{"compound": "LaCu4Ga6", "space_group": "P-6m2, No. 187", "method": "r²SCAN", "ρλ figure of merit along the worst transport axis [×10⁻¹⁶ Ω m²]": 16.7}
{"compound": "Rh5Pt", "space_group": "P4/mmm, No. 123", "method": "r²SCAN", "ρλ figure of merit along the worst transport axis [×10⁻¹⁶ Ω m²]": 4.44}
{"compound": "Zr2Ru5Si3", "space_group": "Cmc21, No. 36", "method": "r²SCAN", "ρλ figure of merit along the worst transport axis [×10⁻¹⁶ Ω m²]": 48.4}
{"compound": "Sc6CrS8", "space_group": "I4/mmm", "method": "r²SCAN", "ρλ figure of merit along the worst transport axis [×10⁻¹⁶ Ω m²]": 18.9, "spin polarisation of the current [%]": -8}
{"compound": "BaRh5As2", "space_group": "Immm, No. 71", "method": "r²SCAN", "ρλ figure of merit along the worst transport axis [×10⁻¹⁶ Ω m²]": 23.6}
{"compound": "Sr2PtAuGa4", "space_group": "Amm2", "method": "r²SCAN", "ρλ figure of merit along the worst transport axis [×10⁻¹⁶ Ω m²]": 21.8}
{"compound": "Zr6As2S", "space_group": "C2/m, No. 12", "method": "r²SCAN", "ρλ figure of merit along the worst transport axis [×10⁻¹⁶ Ω m²]": 30.2}
{"compound": "La2CuGe2", "space_group": "C2/m, No. 12", "method": "r²SCAN", "ρλ figure of merit along the worst transport axis [×10⁻¹⁶ Ω m²]": 126}
{"compound": "Y4GeS3", "space_group": "R-3m, No. 166", "method": "r²SCAN", "ρλ figure of merit along the worst transport axis [×10⁻¹⁶ Ω m²]": 45.6}
{"compound": "LaNiGaN", "space_group": "P4/nmm, No. 129", "method": "r²SCAN", "ρλ figure of merit along the worst transport axis [×10⁻¹⁶ Ω m²]": 24.0}
{"compound": "La4CoInTe", "space_group": "Cmcm, No. 63", "method": "r²SCAN", "ρλ figure of merit along the worst transport axis [×10⁻¹⁶ Ω m²]": 44.1}
{"compound": "Au5Zn4Ga", "space_group": "P4/mmm, No. 123", "method": "r²SCAN", "ρλ figure of merit along the worst transport axis [×10⁻¹⁶ Ω m²]": 10.9}
{"compound": "ScNi2Al5", "space_group": "I4/mmm, No. 139", "method": "r²SCAN", "ρλ figure of merit along the worst transport axis [×10⁻¹⁶ Ω m²]": 19.7}
{"compound": "La4RhGa3", "space_group": "Pmm2, No. 25", "method": "r²SCAN", "ρλ figure of merit along the worst transport axis [×10⁻¹⁶ Ω m²]": 36.7, "spin polarisation of the current [%]": -7}
{"compound": "YZrFe2Ge2C", "space_group": "Cm, No. 8", "method": "r²SCAN", "ρλ figure of merit along the worst transport axis [×10⁻¹⁶ Ω m²]": 35.6}
{"compound": "Nb12RuIn3", "space_group": "Pmmm, No. 47", "method": "r²SCAN", "ρλ figure of merit along the worst transport axis [×10⁻¹⁶ Ω m²]": 20.9}
{"compound": "TaPt3", "space_group": "P63/mmc, No. 194", "method": "r²SCAN", "ρλ figure of merit along the worst transport axis [×10⁻¹⁶ Ω m²]": 18.9}
{"compound": "LaNiIr", "space_group": "C2/m, No. 12", "method": "r²SCAN", "ρλ figure of merit along the worst transport axis [×10⁻¹⁶ Ω m²]": 44.9}
{"compound": "HfTiAs2", "space_group": "P-3m1, No. 164", "method": "r²SCAN", "ρλ figure of merit along the worst transport axis [×10⁻¹⁶ Ω m²]": 43.9}
{"compound": "Ba2AuSi3", "space_group": "Fmmm", "method": "r²SCAN", "ρλ figure of merit along the worst transport axis [×10⁻¹⁶ Ω m²]": 151}
{"compound": "Ni3Pt", "space_group": "I4/mmm, No. 139", "method": "r²SCAN", "ρλ figure of merit along the worst transport axis [×10⁻¹⁶ Ω m²]": 6.96, "spin polarisation of the current [%]": 28}
{"compound": "PaVCo2H6", "space_group": "R-3m, No. 166", "method": "r²SCAN", "ρλ figure of merit along the worst transport axis [×10⁻¹⁶ Ω m²]": 62.2, "spin polarisation of the current [%]": 95}
{"compound": "CaMg2Ga4", "space_group": "C2/c, No. 15", "method": "r²SCAN", "ρλ figure of merit along the worst transport axis [×10⁻¹⁶ Ω m²]": 28.8}
{"compound": "VCoAl", "space_group": "Cmcm, No. 63", "method": "r²SCAN", "ρλ figure of merit along the worst transport axis [×10⁻¹⁶ Ω m²]": 56.4}
{"compound": "CoNi2InC", "space_group": "P4/mmm, No. 123", "method": "r²SCAN", "ρλ figure of merit along the worst transport axis [×10⁻¹⁶ Ω m²]": 15.7, "spin polarisation of the current [%]": 44}
{"compound": "HfGa2Al", "space_group": "I-4m2", "method": "r²SCAN", "ρλ figure of merit along the worst transport axis [×10⁻¹⁶ Ω m²]": 16.6}
{"compound": "PrNiGe", "space_group": "Pnma, No. 62", "method": "r²SCAN", "ρλ figure of merit along the worst transport axis [×10⁻¹⁶ Ω m²]": 22.3}
{"compound": "NiGaS2", "space_group": "P-4m2, No. 115", "method": "r²SCAN", "ρλ figure of merit along the worst transport axis [×10⁻¹⁶ Ω m²]": 207, "spin polarisation of the current [%]": -100}
{"compound": "Sr4Au2N", "space_group": "I4/mmm, No. 139", "method": "r²SCAN", "ρλ figure of merit along the worst transport axis [×10⁻¹⁶ Ω m²]": 35.6}
{"compound": "Hg2InBi5", "space_group": "Cm, No. 8", "method": "r2SCAN+rVV10", "ρλ figure of merit along the worst transport axis [×10⁻¹⁶ Ω m²]": 27.4}
{"compound": "Mg4Ni5Sn6", "space_group": "R3m, No. 160", "method": "r²SCAN", "ρλ figure of merit along the worst transport axis [×10⁻¹⁶ Ω m²]": 13.7}
{"compound": "MoRu3", "space_group": "P63/mmc, No. 194", "method": "r²SCAN", "ρλ figure of merit along the worst transport axis [×10⁻¹⁶ Ω m²]": 9.13}